FeGa8Y2 (space group P4/mmm, tetragonal) | DFT-r2SCAN (remark: metallic, and in good metals electrons carry most of the heat) | K/G: 1.53 | longitudinal elastic wave velocity (vl): 4.70 km s⁻¹ | shear sound velocity: 2.78 km s⁻¹ | average speed of sound: 3.08 km s⁻¹ | T_Debye: 350 K | glass limit of κ_lat: 0.83 W/(m·K)
Rb2CuCrCl6 (space group P-3m1), spins parallel | ωB97X | maximum site-projected spin moment: 2.898 μ_B
Cd2Hg3S3Se2 (space group R-3m, rhombohedral) | DFT-HSE06 | mean density of states in a window of roughly ±0.2 eV centred on EF: 0.212 states/eV per atom
InP (space group I4/m), at 1 GPa | DFT-PBEsol | min. optical phonon freq. at Γ (imag. as negative): 41.79 cm^-1
InScPt2Ga2 (space group P-3m1), at 2.5 GPa | MS-PBEl (remark: doubtful: the cell may not be fully relaxed) | mean density of states in a window of roughly ±0.2 eV centred on EF: 0.405 states/eV per atom
La5Cu4Zn (space group P4/mmm) | DFT-r2SCAN | wavelength of the dip in reflectivity: 570 nm | reflectance at the dip: 53 %
Mn4Co3Ni (space group P4/mmm) | DFT-HSE06 (remark: doubtful: it includes the strain energy of another functional's geometry) | E_f: -0.01 eV/atom
AgF2Na (space group R-3m, rhombohedral) | optPBE-vdW | theoretical widest DOS gap near the Fermi level EF: 2.151 eV | theoretical E_LUMO − E_HOMO: 2.151 eV
KCdClBr2 (space group P21/m) | DFT-r2SCAN | mean K-site bond distance (CN = 8): 3.399 angstrom
Mg3V2O8 (space group R-3m) | DFT-r2SCAN | E above hull: 19 meV atom⁻¹ | cohesive energy Ec: 5.68 eV/atom | crystal density: 3.53 g/cm³ [measured: Mg3V2O8 (orthorhombic, Cmce): density 3.473 g/cm³ (calculated from unit cell, X-ray)]
Pb (space group Fm-3m) | DFT (LDA) | bulk elastic modulus: 52 GPa [measured: bulk modulus 43.4 GPa (single crystal, from elastic constants)]
ClINbSe2 (space group P-1, triclinic) | r²SCAN+rVV10 | electron effective mass m*: 1.30 mₑ